Simulation summary

tetragonal CsAuCl3 (001) covered by tetragonal NiSi3P4 (100)
functional: r2SCAN+rVV10 with HSE06 band edges
hole barrier from NiSi3P4 into CsAuCl3: 0.111 eV
electron barrier from CsAuCl3 into NiSi3P4: 0.184 eV

orthorhombic PbZrO3 (011) covered by cubic HfO2 (111)
functional: r2SCAN+rVV10 with HSE06 band edges
hole barrier from HfO2 into PbZrO3: -1.24 eV
electron barrier from PbZrO3 into HfO2: 0.66 eV